First-principles data

With r²SCAN+rVV10 with HSE06 band edges, we obtain for the MoSTe/WTeSe vdW heterojunction a band offset CBM(MoSTe) − CBM(WTeSe) of 0.588 eV.
Calculations on Al$_{3}$P$_{2}$As in #156 with DFT (r2SCAN) yield a harmonic average of the effective mass of holes over crystal directions of 0.335 m₀.
With r²SCAN shifted to the HSE06 gap, we obtain for KRa2BiO5 in Immm a theoretical absorption onset relative to the band gap of 0.40 eV, a photon energy at which the direct absorption coefficient reaches 10 μm⁻¹ of 3.53 eV, an optical absorption coefficient for vertical transitions at a wavelength of 589 nm of 0.00 per μm and an ideal solar cell efficiency for a 0.5 μm thick absorber with direct absorption only of 4.1 %.
With DFT (r2SCAN), we obtain for CaBeTeO$_{5}$ in #15 a volume of 11 Å³ per atom.
With r²SCAN+rVV10, we obtain for HgZr2Br4 in C2/m a zz component of the Zr electric-field-gradient tensor in its principal axis system of -2.16 ×10²¹ V/m², an EFG asymmetry parameter η at the Zr site of 0.13, a magnitude of e²qQ/h at the Zr site of 9.21 MHz and a max. NQR freq. (Zr) of 2.75 MHz.
With DFT (r2SCAN), we obtain for Nb$_{6}$PdPt in #200 a zz component of the Nb electric-field-gradient tensor in its principal axis system of 8.63 ×10²¹ V/m², an EFG asymmetry parameter η at the Nb site of 0.17, a magnitude of e²qQ/h at the Nb site of 66.8 MHz, a max. NQR freq. (Nb) of 11.1 MHz, a zz component of the Pd electric-field-gradient tensor in its principal axis system of 0.00 ×10²¹ V/m² and a zz component of the Pt electric-field-gradient tensor in its principal axis system of 0.00 ×10²¹ V/m².
Calculations on iron tetrapolyvanadate in #14 with r²SCAN+U yield a single-crystal elastic constant C44 of 19.6 GPa, a single-crystal elastic constant C55 of 28.0 GPa, a single-crystal elastic constant C66 of 40.4 GPa, a single-crystal elastic constant C15 of 16.5 GPa, a single-crystal elastic constant C25 of 12.8 GPa and a single-crystal elastic constant C35 of 24.3 GPa.
Calculations on Tl3Bi2PuS6 in C2/m with r²SCAN+rVV10 yield a zz component of the Bi electric-field-gradient tensor in its principal axis system of -2.32 ×10²¹ V/m², an EFG asymmetry parameter η at the Bi site of 0.05, a magnitude of e²qQ/h at the Bi site of 23.7 MHz and a max. NQR freq. (Bi) of 3.94 MHz.
With DFT (r2SCAN), we obtain for RbOH·H2O in Cmc21 a Bader volume averaged over Rb sites of 26.0 Å³, a Bader volume averaged over O sites of 18.6 Å³ and a Bader volume averaged over H sites of 1.8 Å³.
Calculations on Ca$_{2}$RuGa$_{3}$ in #194 with DFT (r2SCAN) yield a shear modulus of 47.9 GPa, an E of 118 GPa, a Poisson's ratio ν of 0.23, a D$_{calc}$ of 5.64 g cm⁻³, a hydrostatic bulk modulus of 72.2 GPa and a universal anisotropic index of 0.25.
With r²SCAN+rVV10 with HSE06 band edges, we obtain for a N-on-O substitution in stibioclaudetite (SbAsO$_{3}$) (Wyckoff 4e, x = 0.35, y = 0.64, z = 0.45) (remark: further charges may be stable) a transition level ε(3+/1+) measured from the VBM of 0.46 eV, a transition level ε(3+/1+) measured down from the CBM of 4.04 eV, a transition level ε(1+/0) measured down from the CBM of 3.92 eV, a transition level ε(0/1-) measured from the VBM of 1.30 eV and a transition level ε(0/1-) measured down from the CBM of 3.20 eV.
Calculations on RbLiU$_{2}$Se$_{5}$ in #140 with r²SCAN+rVV10 yield a VB effective density of states at room temperature of 7e+19 cm^-3, a ΔE to next VB (same spin) of 0.00 eV and an energy separation between the spin-up and spin-down valence-band maxima of 0.24 eV.
With DFT (r2SCAN), we obtain for YPb$_{3}$ in #221 an ε$_{1}$ at 633 nm of -18 and an imaginary part of the relative permittivity at 633 nm of 21.
With DFT (r2SCAN), we obtain for Y$_{3}$RhO in #62 a K$_{0}$ of 95 GPa.
With DFT (r2SCAN), we obtain for Sc$_{8}$IrIn$_{2}$ in #71 a single-crystal elastic constant C44 of 27.3 GPa, a single-crystal elastic constant C55 of 48.7 GPa and a single-crystal elastic constant C66 of 40.9 GPa.
With DFT (r2SCAN), we obtain for CoRuSi in #62 a single-crystal elastic constant C44 of 90.1 GPa, a single-crystal elastic constant C55 of 19.1 GPa and a single-crystal elastic constant C66 of 94.8 GPa.
Calculations on C16H8N2 in P-1 (at 1 GPa) with PET-OMat-S+D3(BJ) (machine-learned potential) (remark: without LO-TO splitting) yield a maximum zone-center phonon frequency (no LO-TO splitting) of 3166 cm-1.
With r²SCAN+rVV10, we obtain for Hf$_{2}$S(0001) [P6$_{3}$/mmc]/SrTe(100) [Fm$\bar{3}$m], fit 2 a minimum distance across the interface d$_{min}$ of 2.95 Å and an interface dipole of 2.01 eV.
Calculations on SrRuSn$_{3}$ in #107 with DFT (r2SCAN) yield a theoretical band gap E$_{g}$ of 0.0 eV.
Calculations on ordered SrGa$_{2.5}$Al$_{1.5}$ in #115 with DFT (r2SCAN) yield a bare Drude plasma energy of 4.47 eV, a minimum principal-axis bare plasma energy ħω_p,min of 2.17 eV, a ħω of the lowest plasmon of 12.90 eV, an absorptance averaged over the solar spectrum in the opaque limit of 39 %, a daylight transmittance of a 10 nm film of 14 % and a width of the photon-energy range with hyperbolic dispersion of 0.21 eV.
With DFT (r2SCAN), we obtain for TmCoGe$_{2}$ in #63 an average interband ε₂ between 800 and 2500 nm of 23.
Calculations on Zr$_{3}$Bi$_{2}$Te in #63 with DFT (r2SCAN) yield a K$_{0}$ of 92 GPa.
With r²SCAN+rVV10, we obtain for Pm-3n Mo3Ga(100) on Fm-3m Cu(100) a separation work of 3.90 J/m^2, a minimum distance across the interface d$_{min}$ of 2.43 Å and a CPD of 0.0960 eV.
With r²SCAN with spin–orbit coupling, we obtain for n-type conduction in SrB$_{4}$O$_{6}$F$_{2}$ in #2 a S at carrier concentration 1e+18 cm⁻³ and T = 900 K of -582 μV K⁻¹, a S at carrier concentration 1e+19 cm⁻³ and T = 900 K of -385 μV K⁻¹, a S at carrier concentration 1e+20 cm⁻³ and T = 900 K of -197 μV K⁻¹ and a S at carrier concentration 1e+21 cm⁻³ and T = 900 K of -57 μV K⁻¹.
With r²SCAN+U, we obtain for CaPuF$_{6}$ in #166 a theoretical band gap E$_{g}$ of 2.2 eV.
Calculations on Cs$_{2}$CaCdP$_{2}$ in #115 with r²SCAN+rVV10 yield a K/μ of 1.68, a longitudinal sound velocity of 3.42 km s⁻¹, a transverse elastic wave velocity v$_{t}$ of 1.97 km s⁻¹, an average speed of sound of 2.19 km s⁻¹, a Debye temperature (Θ$_{D}$) of 208 K and a glass limit of κ$_{lat}$ of 0.42 W m-1 K-1.
With hybrid DFT (HSE06), we obtain for TiRhAl$_{2}$ in #187 (lattice parameters set to TiAgAl$_{2}$ values) a mean density of states in a window of roughly ±0.2 eV centred on E$_{F}$ of 0.498 states/eV per atom and a mean carrier speed at the Fermi energy of 5.819 10⁵ m/s.
With r²SCAN+rVV10, we obtain for amorphous Sb36As14Se50 (remark: a learned potential made the glass; this method failed its lab check; its conductivities tend to be low) a 100 K thermal conductivity by the Allen-Feldman (AF) method of 0.147 W m-1 K-1, a 150 K thermal conductivity by the Allen-Feldman (AF) method of 0.157 W m-1 K-1, a 200 K thermal conductivity by the Allen-Feldman (AF) method of 0.161 W m-1 K-1, a 250 K thermal conductivity by the Allen-Feldman (AF) method of 0.163 W m-1 K-1, a 400 K thermal conductivity by the Allen-Feldman (AF) method of 0.165 W m-1 K-1 and a 500 K thermal conductivity by the Allen-Feldman (AF) method of 0.165 W m-1 K-1.
With DFT (r2SCAN), we obtain for a chemically disordered alloy of AgAlSSe in #122 a ΔE$_{f}$ of -0.8 eV atom⁻¹.
Calculations on C$_{13}$H$_{20}$Cl$_{2}$N$_{2}$Ru in #9 with r²SCAN+rVV10 yield a N 2p orbital occupancy per atom of 3.6, a centre of gravity of the occupied N 2p states with respect to the top of the valence band of -6.35 eV, a H 1s orbital occupancy per atom of 0.7, a centre of gravity of the occupied H 1s states with respect to the top of the valence band of -6.05 eV, a Ru 4d orbital occupancy per atom of 6.7 and a centre of gravity of the occupied Ru 4d states with respect to the top of the valence band of -1.70 eV.
Calculations on Li$_{6}$CrCl$_{8}$ in #139 with r²SCAN+U yield a Bader volume averaged over Li sites of 3.7 Å³, a Bader volume averaged over Cr sites of 11.1 Å³ and a Bader volume averaged over Cl sites of 29.8 Å³.
Calculations on Cs$_{2}$AgZn$_{2}$ (0001) in #166 with DFT (r2SCAN) yield a surface energy σ of 0.1 J/m^2.